Calculated properties

| Compound | Space group | Case | Theory | Remark | Result |
|---|---|---|---|---|---|
| Sc4Hf3O12 | P-1, #2 | - | r²SCAN | - | cohesive energy with SOC 7.40 eV/atom |
| Y0.25Ga1.75Se3 | Cc, #9 | chemically disordered alloy | r²SCAN | The cell didn't keep the structure that is given, since its atoms moved up to 1.1 Å from their sites, so its values are those of a distorted form | ΔH_mix 17.9 meV atom⁻¹; alloy interaction parameter 0.409 eV per shared site; D_calc 4.82 g/cc; volume in excess of the Vegard's law prediction -1.8 % |
| Co(BF4)F | C2/c, #15 | - | r2SCAN+U | - | mean Bader charge on cobalt atoms 1.59 e; mean Bader charge on boron atoms 2.52 e; mean Bader charge on fluorine atoms -0.82 e |
| La2AgGa7 | P-4m2 | - | r²SCAN | - | ωp 2.58 eV; Fermi-surface rms average of vF 5.43 ×10⁵ m/s; bulk resistivity × electron mean free path 44.5 ×10⁻¹⁶ Ω m²; ωp,min 1.53 eV; Drude plasma energy (maximum over directions) 2.97 eV; resistivity–mean free path product along the best axis 35.3 ×10⁻¹⁶ Ω m² |
| orthorhombic PdS2(001)/tetragonal AlInP2(001) [zincblende (100)] heterojunction | - | - | r2SCAN+rVV10 with HSE06 band edges | - | VBO (PdS2 relative to AlInP2) -0.200 eV; CBO (PdS2 relative to AlInP2) -1.48 eV |
| ordered In0.5Al0.5P | I-42d, #122 | conduction electrons | r2SCAN + spin-orbit coupling | - | thermopower at 900 K for a doping level of 1e+18 cm⁻³ -632 uV/K; thermopower at 900 K for a doping level of 1e+19 cm⁻³ -436 uV/K; thermopower at 900 K for a doping level of 1e+20 cm⁻³ -256 uV/K; thermopower at 900 K for a doping level of 1e+21 cm⁻³ -126 uV/K |
| Fe5Si | Cmmm | - | r²SCAN | - | wavenumber of the lowest-lying optical phonon at the Brillouin zone centre (negative if imaginary) 127.7 cm⁻¹ |
| Li2Al2Si3O10·2H2O | Fdd2 | - | r²SCAN | - | effective mass of holes in the c direction 1.8 m0 |